DFT results

CuTlLiBr4 (No. 2)
functional: r2SCAN+U+rVV10
E above hull: 57 meV/atom
ρ: 4.97 g/cm^3
formation energy with SOC: -0.879 eV/atom